Computed values

α-GaGeTe by r2SCAN+rVV10 -> bulk modulus 33 GPa
ordered CdTe0.5Se0.5 (Pna21) by r2SCAN+rVV10 -> bulk modulus 48 GPa
CsRbCaThSe4 (P2/m) by PET-MAD-S 1.6+D3(BJ) (machine-learned potential) -> bulk modulus 37 GPa
quadruple perovskite Ru4Cu3NaO12 by r2SCAN meta-GGA -> bulk modulus 237 GPa
palladium selenide Pd5Se8 (F-43m) by r2SCAN meta-GGA -> bulk modulus 63 GPa
calcium scandium telluride Ca4ScTe5 (I4/mmm) by r2SCAN+rVV10 -> bulk modulus 46 GPa
SrOHBr (C2/m) by r2SCAN meta-GGA -> bulk modulus 28 GPa
nickel platinum nitride Ni5PtN2 (Cmmm) by r2SCAN meta-GGA -> bulk modulus 233 GPa
bcc Hg by r2SCAN meta-GGA -> bulk modulus 19 GPa; vs expt.: Hg (solid, R-3m): bulk modulus = 38.2 GPa (isothermal)
nickel indium arsenide Ni5InAs (P4/mmm) by SevenNet-0 (machine-learned potential) -> bulk modulus 160 GPa
Mn-Ni compound Mn5Ni (P-62m) by r2SCAN meta-GGA -> bulk modulus 302 GPa
magnesium iron niobium oxide Mg2FeNbO6 (R3) by r2SCAN+U -> bulk modulus 172 GPa
Sn6Sb2AsTe3 (C2/m) by r2SCAN+rVV10 -> bulk modulus 55 GPa
W4TaZrTi2Si4 (Amm2) by PET-MAD-S 1.6 (machine-learned potential) -> bulk modulus 202 GPa
barium magnesium silicide BaMg4Si3 (P4/mmm) by r2SCAN+rVV10 -> bulk modulus 56 GPa
Tl (P63/mmc) by DFT (PBEsol) -> bulk modulus 37 GPa; vs expt.: bulk modulus = 35.9 GPa (hcp)